First-principles data

Crystal, Symmetry, Theory, Long-wave birefringence by independent particles, Long-wave refractive index by independent particles
Li4CaSn4Te7, P-3m1, "r²SCAN+rVV10 with independent particles and HSE06's gap, at long wavelengths", 0.245, 3.78
Sr3InRhO6, "R-3c, rhombohedral", "r²SCAN+rVV10 with independent particles and HSE06's gap, at long wavelengths", 0.136, 2.08
Na4Te3, "R-3m, rhombohedral", "r²SCAN+rVV10 with independent particles and HSE06's gap, at long wavelengths", 1.207, 2.49
LaOBr2, C2/m, "r²SCAN+rVV10 with independent particles and HSE06's gap, at long wavelengths", 0.564, 2.13
KSrAs, "Pnma, orthorhombic", "r²SCAN+rVV10 with independent particles and r²SCAN+rVV10's gap, at long wavelengths", 0.055, 2.50
Rb2PtCl4F2, "I4/mmm, tetragonal", "r²SCAN+rVV10 with independent particles and HSE06's gap, at long wavelengths", 0.187, 1.81
BaTi2SnO6, "R3m, rhombohedral", "r²SCAN with independent particles and HSE06's gap, at long wavelengths", 0.170, 2.38
TeBr2Cl2, "P2/c, monoclinic", "r²SCAN+rVV10 with independent particles and HSE06's gap, at long wavelengths", 0.277, 2.30